Mn3GaN in Pm-3m by SevenNet-l3i5 (machine-learned potential) → volume of the conventional unit cell 53.91 Å³, number of atoms in the cell 5
Ca12Al14O33 in I-4 by RPBE → cell volume V (118 atoms) 1815 Å³
La2Cu5Zn12 in R-3m by r2SCAN+rVV10 → unit cell volume (hexagonal axes) 875.5 Å³, number of formula units Z 3, volume per atom 15.36 Å³
TaRh3 in P63/mmc by DFT-r2SCAN → volume of the conventional unit cell 115.4 Å³, number of formula units Z 2
ZrTa3C4 in R-3m by vdW-DF → unit cell volume (hexagonal axes, Z = 3) 285.8 Å³, volume per atom 11.91 Å³
W3C in Pnma by HISS → unit cell volume (16 atoms) 204.0 Å³, volume per atom 12.75 Å³
SrP in P-62m by DFT-PBEsol → volume of the conventional unit cell (Z = 6) 329.4 Å³
Ba2LiAg3Al4 in P-4m2 by PET-OMat-S (machine-learned potential) → unit cell volume 241.5 Å³, number of formula units Z 1
GaAlN2 in Pmc21 by PET-OMat-S (machine-learned potential) → volume of the conventional unit cell 89.43 Å³, number of formula units Z 2
SrWS4 in I41/a by DFT-PBEsol → unit cell volume (24 atoms) 607.9 Å³
Cs2SnI6 double perovskite by DFT-PBE → volume of the conventional unit cell (36 atoms) 1747 Å³, volume per atom 48.52 Å³
1T-SnSe2 by PET-OMATPES (a learned potential that was trained on r2SCAN), at its own relaxed structure and not DFT's → unit cell volume (3 atoms) 83.37 Å³
hcp Tc in P63/mmc by AM05 → unit cell volume 27.86 Å³, number of atoms in the cell 2
GaAl2P2N in Cm by DFT-PBEsol → cell volume V (12 atoms) 197.9 Å³, volume per atom 16.49 Å³
InBN2 in R3m by DFT (LDA) → cell volume (hexagonal axes, 12 atoms) 122.9 Å³
MgHfO3 in R-3 by DFT-r2SCAN → volume of the conventional unit cell (hexagonal axes) 343.8 Å³, number of formula units Z 6
FeScF6 in R-3 by r2SCAN+rVV10 → volume of the conventional unit cell (hexagonal axes) 310.9 Å³, number of atoms in the cell 24, volume per atom 12.95 Å³
BaPtAs in P-6m2 by DFT-r2SCAN → conventional cell volume (Z = 1) 78.18 Å³, volume per atom 26.06 Å³
Co4Ni3Ag in P2/m by EAM (force field) → volume of the conventional unit cell 95.63 Å³, number of formula units Z 1
Zr6Ge2N in P-31m by HISS → volume of the conventional unit cell (Z = 1) 182.9 Å³
BaPtSi in P213 by DFT-PBEsol → volume of the conventional unit cell (Z = 4) 289.6 Å³, volume per atom 24.13 Å³
Mg2GeO4 in Fd-3m by DFT-r2SCAN → unit cell volume 559.9 Å³, number of formula units Z 8
Hf2Zr2CN3 in R-3m by DFT-PBEsol → unit cell volume (hexagonal axes) 283.7 Å³, number of formula units Z 3
SrO in P4/nmm by RPBE (remark: doubtful: it relaxed to a cell whose proportions differ from the given one's by over 8%) → volume of the conventional unit cell (Z = 2) 81.34 Å³
orthorhombic InVO4 by PET-OMat-S+D3(BJ) (machine-learned potential) → cell volume 334.8 Å³, number of atoms in the cell 24
Y6Ni2In in Immm by DFT-r2SCAN → conventional cell volume 926.3 Å³, number of atoms in the cell 36
InPt2 in Fd-3m by DFT-PBE → cell volume 445.0 Å³, number of formula units Z 8
ordered Hf0.75Ti0.25P in P3m1 by DFT-r2SCAN → conventional cell volume 138.5 Å³, number of atoms in the cell 8, volume per atom 17.31 Å³
CTe2 in P42/mnm by r2SCAN+D3(BJ) → cell volume (Z = 2) 219.0 Å³
TaTiSi2 in Amm2 by optB88-vdW → cell volume 121.2 Å³, number of formula units Z 2
K2La2Si3CO12 in Pm by DFT-PBEsol → unit cell volume 305.5 Å³, number of formula units Z 1
Fr3CsPt2H4 in Amm2 by DFT-PBEsol → volume of the unit cell 514.6 Å³, number of formula units Z 2